Simulation summary

When cubic Laves phase SrPd₂ is calculated with RPBE, the unit cell volume (Z = 8) is 515.7 Å³.
When Sb(BF₄)F₄ (Cmcm) is calculated with rev-vdW-DF2, the unit cell volume is 566.8 Å³, the number of formula units Z is 4 and the volume per atom is 14.17 Å³.